First-principles data

We ran WC on Heusler TiPd2Sn (Fm-3m) and found that its volume of the unit cell (Z = 4) is 260.8 Å³. We ran PET-OMAD-S (machine-learned potential) on Pb3Hg2Se5 (R3m, rhombohedral) and found that its volume of the unit cell (hexagonal axes) is 1021 Å³ and its number of formula units Z is 3. When Sc6PdAl5 (Cmmm) is calculated with r2SCAN, the volume of the unit cell (Z = 2) is 459.1 Å³. We ran r²SCAN+rVV10 on Cd2Zn3O5 (Cm, monoclinic) and found that its volume of the unit cell is 264.3 Å³ and its number of formula units Z is 2. When FrAu3Se2 (C2/m, monoclinic) is calculated with PET-MAD-S 1.6+D3(BJ) (machine-learned potential) (remark: doubtful: it relaxed to a cell whose proportions differ from the given one's by over 8%), the volume of the unit cell (Z = 2) is 359.2 Å³. When V3ZnO6 (Cmmm, orthorhombic) is calculated with PBE+U, the volume of the unit cell is 223.6 Å³, the number of atoms in the cell is 20 and the volume per atom is 11.18 Å³. When MgPNS2 (P42/mcm, tetragonal) is calculated with r²SCAN+rVV10, the volume of the unit cell (Z = 4) is 400.6 Å³. When MoNiCu (P-6m2, hexagonal) is calculated with EAM (force field), the volume of the unit cell is 40.60 Å³, the number of formula units Z is 1 and the volume per atom is 13.53 Å³. We ran r²SCAN+rVV10 on C14H10O4N2 (P-1, triclinic) and found that its volume of the unit cell (30 atoms) is 276.3 Å³ and its volume per atom is 9.210 Å³. We ran r²SCAN-L on Ga5P2As3 (I-4m2, tetragonal) and found that its volume of the unit cell (20 atoms) is 437.2 Å³. When HfTi3Ta4Ge4 (I4mm) is calculated with r²SCAN+SOC, the volume of the unit cell is 416.3 Å³ and the number of atoms in the cell is 24. When KAgFe2Br8 (P-3, trigonal) is calculated with r²SCAN+U+rVV10, the volume of the unit cell is 367.2 Å³ and the number of formula units Z is 1. We ran WC on zinc telluride (P6422, hexagonal) and found that its volume of the unit cell is 154.7 Å³ and its number of atoms in the cell is 6. We ran PET-OMat-S (machine-learned potential) on CdPb5S6 (C2/m, monoclinic) and found that its volume of the unit cell is 626.3 Å³ and its number of atoms in the cell is 24. We ran PBEsol on Sr2UCdO6 (Fm-3m, cubic) and found that its volume of the unit cell (Z = 4) is 613.2 Å³. When Ag2CdHfS2Te2 (Fmm2, orthorhombic) is calculated with HISS, the volume of the unit cell (32 atoms) is 924.3 Å³. We ran r²SCAN+rVV10 on Na5PaTe5 (C2/m) and found that its volume of the unit cell is 753.9 Å³, its number of atoms in the cell is 22 and its volume per atom is 34.27 Å³. When Sr2ZnSbP (Cmc21, orthorhombic) is calculated with r²SCAN+rVV10, the volume of the unit cell is 575.2 Å³ and the number of formula units Z is 4. When lead telluride (Pm-3m, cubic) is calculated with PET-MAD-S 1.6 (machine-learned potential), the volume of the unit cell is 63.71 Å³ and the number of atoms in the cell is 2. When Ga3AlSbP3 (Pm, monoclinic) is calculated with GFN1-xTB (tight binding), the volume of the unit cell is 187.1 Å³ and the number of formula units Z is 1. We ran r2SCAN on Nd6OsO12 (R-3, rhombohedral) and found that its volume of the unit cell (hexagonal axes) is 865.3 Å³, its number of atoms in the cell is 57 and its volume per atom is 15.18 Å³. When B2 RuZr (Pm-3m) is calculated with SevenNet-l3i5 (machine-learned potential), the volume of the unit cell is 35.34 Å³ and the number of atoms in the cell is 2. When Sc2SSe2 (Immm, orthorhombic) is calculated with r2SCAN, the volume of the unit cell is 232.7 Å³ and the number of formula units Z is 2. We ran PBE+D3(BJ) on TiMoSe2Te2 (P-6m2, hexagonal) and found that its volume of the unit cell is 133.2 Å³, its number of atoms in the cell is 6 and its volume per atom is 22.21 Å³. We ran rev-vdW-DF2 on HfSn2S6 (P-3m1, trigonal) and found that its volume of the unit cell is 205.7 Å³ and its number of atoms in the cell is 9. We ran PBEsol on LaSc5GaN7 (Cm, monoclinic) and found that its volume of the unit cell is 337.4 Å³ and its number of formula units Z is 2. When MgZnO2 (Pmc21) is calculated with MACE-MPA-0+D3(BJ) (machine-learned potential), the volume of the unit cell (8 atoms) is 95.67 Å³. We ran r2SCAN on TiNiSi-type TiPtGe and found that its volume of the unit cell (Z = 4) is 186.8 Å³ and its volume per atom is 15.57 Å³. We ran r²SCAN+rVV10 on Na2LiBe2F7 (P-421m, tetragonal) and found that its volume of the unit cell (24 atoms) is 266.9 Å³ and its volume per atom is 11.12 Å³. When Sr2Ag2AsPb (P-6m2, hexagonal) is calculated with PBE+D3(BJ), the volume of the unit cell (Z = 1) is 165.1 Å³. We ran LDA on WNi2 (Immm, orthorhombic) and found that its volume of the unit cell is 70.07 Å³ and its number of atoms in the cell is 6. When tin disulfide (P63/mmc, hexagonal) is calculated with LDA (remark: doubtful: it relaxed to a cell whose proportions differ from the given one's by over 8%), the volume of the unit cell (6 atoms) is 125.6 Å³.